Simulation summary

- Fe2Ga2TiN5 [P1]: DFT (r2SCAN) net magnetization 0.00 μB/atom
- orthorhombic mercury uranium oxide (Hg2UO4) [Cmmm]: hybrid DFT (HSE06) calculated smallest direct gap 3.20 eV
- tetragonal Al3Zr: r2SCAN, from the optical spectrum plasma frequency of the conduction electrons 4.44 eV
- fcc Pd, +3.38% [110]/[001] shear strain: PET-OMAD-S (machine-learned potential) strain energy 3.381 meV/atom, shear stress component 2.204 GPa